Simulation summary

Cs3Cm(PO4)2 (P-3m1, #164)
functional: r2SCAN
volume of the unit cell (14 atoms): 257.3 Å³